Computed values

hafnium oxide Hf₃O₅ in C2/c; r2SCAN; volume of the conventional unit cell: 405.3 Å³; number of atoms in the cell: 32
hafnium zirconium vanadium sulfide HfZrVS₆ in P3m1; PET-OMat-S+D3(BJ) (machine-learned potential); volume of the conventional unit cell: 180.0 Å³; number of formula units Z: 1; volume per atom: 20.00 Å³
rhombohedral Bi2Te3 in R-3m; r²SCAN+rVV10; volume of the conventional unit cell (hexagonal axes): 525.9 Å³; number of formula units Z: 3
barium bismuth iron oxide Ba₄BiFeO₈ in Cmmm; r2SCAN; volume of the conventional unit cell (28 atoms): 459.5 Å³; volume per atom: 16.41 Å³
calcium iridium manganese silicide CaIrMnSi₂ in I-4m2; HSE06; volume of the conventional unit cell: 168.1 Å³; number of atoms in the cell: 10; volume per atom: 16.81 Å³
gadolinium scandium boride GdSc₂B₆ in C2/m; r2SCAN; volume of the conventional unit cell: 196.2 Å³; number of formula units Z: 2; volume per atom: 10.90 Å³
Sc-Ag-Cu-Zn compound ScAgCuZn in F-43m; LDA; volume of the conventional unit cell (Z = 4): 241.4 Å³
Rb₂GeCl₃Br in Fmm2; PET-OMAD-S (machine-learned potential); volume of the conventional unit cell: 890.0 Å³; number of atoms in the cell: 28; volume per atom: 31.78 Å³